According to r²SCAN, ordered Sn0.25Ge0.25Si0.5O2 (#5) has a volume of the unit cell of 362.6 Å³ and a number of atoms in the cell of 24. At the GGA-PBEsol level, Zr2N (#136) shows a unit cell volume (Z = 2) of 94.47 Å³.